First-principles data

When the (110) surface plane of bismuth zinc titanate (I4mm) is calculated with HSE06, with the vacuum from r2SCAN+rVV10, the surface ionization energy (HSE06) is 6.04 eV and the surface hybrid-functional (HSE06) electron affinity at the most stable facet is 3.31 eV.
When the (100) surface of Al2TeSe2 (Cc) is calculated with HSE06, with the vacuum from r2SCAN+rVV10, the surface ionization energy (HSE06) is 5.47 eV and the surface hybrid-functional (HSE06) electron affinity at the most stable facet is 3.66 eV.